{"formula": "tetragonal MgHgGe2As4", "sg": "I-4, tetragonal", "xc": "GAM", "lowest ω_opt(Γ) (< 0 if imaginary) [1/cm]": 43.69}